According to BEEF-vdW, HfPdCuGe₂ (I4̄m2, tetragonal) has a volume of the unit cell (Z = 2) of 164.6 Å³.
At the DFT-r2SCAN level, GdCuCd (P6̄2m, hexagonal) shows a cell volume V of 190.2 Å³, a number of formula units Z of 3 and a volume per atom of 21.13 Å³.
At the DFT-r2SCAN level, MgSnF₆ (Fm3̄m, cubic) shows a unit-cell volume of 489.0 Å³ and a number of atoms in the cell of 32.
At the DFT-r2SCAN level, Ca2Pd3O8 (R-3m) shows a conventional cell volume (hexagonal axes, Z = 3) of 501.5 Å³.
At the DFT-r2SCAN level, NiHf (P31m, trigonal) shows a volume of the unit cell of 282.9 Å³, a number of atoms in the cell of 18 and a volume per atom of 15.71 Å³.
At the SevenNet-l3i5 (machine-learned potential) level, Ca2Ga2O5 (Fmmm) shows a volume of the conventional unit cell (72 atoms) of 912.3 Å³.
At the DFT-r2SCAN level, Zr₃Cu₄Ge₄ (Immm, orthorhombic) shows a unit cell volume (Z = 2) of 345.4 Å³.
According to r2SCAN+SOC, MgZnSn (P6₃/mmc, hexagonal) has a unit cell volume (Z = 2) of 122.3 Å³ and a volume per atom of 20.38 Å³.
According to PET-OMat-S (machine-learned potential), Ag₃Bi₂AsS₆ (P3̄m1, trigonal) has a conventional cell volume (12 atoms) of 257.7 Å³.
At the DFT-r2SCAN level, ZrMgSi (P6̄m2, hexagonal) shows a cell volume of 55.50 Å³ and a number of atoms in the cell of 3.
At the DFT-PBEsol level, YTaSe4 (P2/c) shows a unit-cell volume (Z = 2) of 290.8 Å³.
According to DFT-PBEsol, Pb₃Se₂Te (P3̄m1, trigonal) has a cell volume V of 179.9 Å³ and a number of atoms in the cell of 6.
At the vdW-DF-cx level, Cs₄Ag₃Cl₃ (R3̄m, rhombohedral) shows a cell volume V (hexagonal axes, Z = 3) of 1112 Å³.
According to TPSS, zinc-blende ZnSe (F4̄3m, cubic) has a conventional cell volume (8 atoms) of 184.8 Å³.
According to DFT-r2SCAN, W2MoMn3B4 (Amm2) has a conventional cell volume of 205.0 Å³ and a number of atoms in the cell of 20.
According to DFT-PBEsol, Sc4BiSbS2 (C2/c) has a unit cell volume of 682.8 Å³ and a number of atoms in the cell of 32.